First-principles data

formula; symmetry; theory; result
TaNb2Ru intermetallic; F-43m, cubic; DFT-PBEsol; "lowest zone-center optical phonon frequency (negative if imaginary) 176.1 1/cm; electron-phonon mass enhancement parameter λ 0.271; electron mean free path λ (300 K) 11.67 nm"
YRuB; P-6m2; DFT-r2SCAN; volume per atom 16.2 Å3/atom